First-principles data

crystal & symmetry & method & remark & result \\
\hline
cubic CaZrO$_{3}$ & - & WC & - & cell volume (Z = 1) 68.82 Å³ \\
triclinic Ac1 Ag2 B1 S3 Se1 & P1, no. 1 & vdW-DF2 & - & cell volume 184.3 Å³; number of atoms in the cell 8; volume per atom 23.04 Å³ \\
orthorhombic Al4 Ir1 Lu2 Ni1 & Amm2, no. 38 & PBEsol & - & cell volume 276.0 Å³; number of formula units Z 2 \\
rhombohedral P1 Sc2 Se1 & R-3m, no. 166 & HSE06 & - & cell volume (hexagonal axes, 12 atoms) 232.9 Å³ \\
1T-HfS$_{2}$ & P-3m1, no. 164 & PET-MAD-S 1.6+D3(BJ) (machine-learned potential) & - & cell volume (Z = 1) 67.21 Å³ \\
orthorhombic La11 Ni4 Zn9 & Cmmm, no. 65 & r2SCAN & - & cell volume (48 atoms) 1152 Å³ \\
tetragonal Ag5 Li3 & P4/mmm, no. 123 & PET-MAD-S 1.6 (machine-learned potential) & - & cell volume 141.4 Å³; number of atoms in the cell 8 \\
cubic Ni1 S1 & Fm-3m, no. 225 & LDA & - & cell volume (8 atoms) 98.05 Å³ \\
rock-salt BaO & Fm-3m & MACE-MPA-0+D3(BJ) (machine-learned potential) & - & cell volume (8 atoms) 170.3 Å³ \\
chalcopyrite AuInTe$_{2}$ & - & PET-MAD-S 1.6+D3(BJ) (machine-learned potential) & - & cell volume 523.0 Å³; number of atoms in the cell 16 \\
perovskite LaInO$_{3}$ & - & HSE06 & - & cell volume (Z = 4) 280.3 Å³ \\
tetragonal Ag1 Ti2 & I4/mmm, no. 139 & revTPSS & - & cell volume (Z = 2) 100.5 Å³ \\
monoclinic Bi1 Cu3 In1 Ni3 & Pm, no. 6 & SevenNet-l3i5 (machine-learned potential) & doubtful: it relaxed to a cell whose proportions differ from the given one's by over 8% & cell volume (8 atoms) 116.4 Å³ \\
trigonal Hg5 S2 Ta2 Te2 & P-3m1, no. 164 & r2SCAN & - & cell volume 293.4 Å³; number of formula units Z 1 \\
hexagonal Mo1 S1 Se1 & P6$_{3}$mc, no. 186 & PBE+D3(BJ) & - & cell volume 110.5 Å³; number of atoms in the cell 6 \\
Ge & - & PBE & - & cell volume (8 atoms) 191.8 Å³ \\
tetragonal H4 Li1 N1 S4 W1 & I-4, no. 82 & HSE06+D3 & - & cell volume (Z = 2) 376.5 Å³; volume per atom 17.11 Å³ \\
double perovskite Y$_{2}$CoMnO$_{6}$ & - & PET-OMat-S (machine-learned potential) & - & cell volume 225.2 Å³; number of atoms in the cell 20; volume per atom 11.26 Å³ \\
tetragonal F7 Ni2 Rb1 Tl2 & I4/mmm, no. 139 & r²SCAN+U & - & cell volume 366.2 Å³; number of atoms in the cell 24 \\
orthorhombic B1 N1 U2 & Cmcm, no. 63 & r2SCAN & - & cell volume (16 atoms) 238.7 Å³ \\
tetragonal BiOBr & P4/nmm, no. 129 & rev-vdW-DF2 & - & cell volume 127.6 Å³; number of atoms in the cell 6 \\
Cr2Rh2C & R-3m & vdW-DF2 & - & cell volume (hexagonal axes, Z = 3) 183.8 Å³ \\
cubic Co1 V1 & Pm-3m, no. 221 & r²SCAN+rVV10 & - & cell volume 23.90 Å³; number of atoms in the cell 2 \\
Y2GaSi2 & Immm & r2SCAN & - & cell volume (Z = 2) 204.8 Å³; volume per atom 20.48 Å³ \\
hexagonal Al1 Ga2 Zr6 & P-62m, no. 189 & PBEsol & - & cell volume (Z = 1) 182.2 Å³ \\
Sn4Ge3C & P-43m & LDA & - & cell volume 198.2 Å³; number of atoms in the cell 8 \\
monoclinic H12 Ir2 Mg3 & Cm, no. 8 & r2SCAN & - & cell volume (34 atoms) 291.4 Å³ \\
triclinic K1 O5 V3 & P1, no. 1 & r²SCAN+U & - & cell volume 215.1 Å³; number of formula units Z 2 \\
trigonal Ca2 F6 Mg1 & P-31m, no. 162 & PET-OMat-S (machine-learned potential) & - & cell volume (9 atoms) 126.1 Å³ \\
orthorhombic Co1 Ni1 Si3 W1 & Pmm2, no. 25 & HISS & - & cell volume (Z = 1) 79.53 Å³; volume per atom 13.26 Å³ \\
orthorhombic Cs4 Si1 Sn1 Zn2 & Amm2, no. 38 & SCAN & - & cell volume 650.3 Å³; number of formula units Z 2; volume per atom 40.65 Å³ \\
hexagonal C1 Si1 Sn2 & P-6m2, no. 187 & LDA & doubtful: it relaxed to a cell whose proportions differ from the given one's by over 8% & cell volume (4 atoms) 93.52 Å³ \\